Pt6Cu5As in Immm, (001) surface, 5.9 Å film by BEEF-vdW (remark: doubtful: it includes the strain energy of another functional's geometry) => surface energy per unit area 1.73 J/m^2
triclinic Al7Be6In5N24Si6(110) in #1 by r²SCAN (remark: may be polar) => surface energy per unit area 1.95 J/m^2
rock-salt HoSe(110), HoSe termination above HoSe by r²SCAN => surface energy per unit area 0.97 J/m^2
Mg2HgZnS4 in I-42m, (103) surface by r2SCAN+rVV10 => surface energy per unit area 0.80 J/m^2
YbFe2Ge2 in I4/mmm, (101) surface, ending in half a plane of Yb over Fe by r²SCAN => surface energy per unit area 1.46 J/m^2
monoclinic GaN3Zr6(30-1) in #11 by r²SCAN => surface energy per unit area 1.68 J/m^2
LiMgPdSn-type AlCoFeTi(100), without spin polarization by r²SCAN (remark: may be polar) => surface energy per unit area 3.42 J/m^2
MgCd2Te3 in I-4m2, (100) surface by r2SCAN+rVV10 => surface energy per unit area 0.41 J/m^2
monoclinic Ba3Bi4Mg2(20-1) in #12 by r2SCAN+rVV10 => surface energy per unit area 0.50 J/m^2
monoclinic LaMo2O9Sb(010) in #15, 2 Sb termination above 2 O, 2 O and 6 O by r²SCAN => surface energy per unit area 0.40 J/m^2
rhombohedral Nb6Zr(32-51) in #148 by r²SCAN => surface energy per unit area 2.24 J/m^2
Sc2CuSi3 in Fmmm, (113) surface by r²SCAN => surface energy per unit area 1.33 J/m^2
LaCuS2 in P21/c, (011) surface, ending in Cu over S by r²SCAN => surface energy per unit area 0.56 J/m^2
orthorhombic B4Ir5Lu2(021) in #69 by r²SCAN => surface energy per unit area 2.19 J/m^2
cubic Al3Ga2LiO8(110) in #212 by r²SCAN => surface energy per unit area 1.82 J/m^2
tetragonal AgCa2Y(110) in #99, 12.9 Å slab by GGA-PBEsol => surface energy per unit area 0.69 J/m^2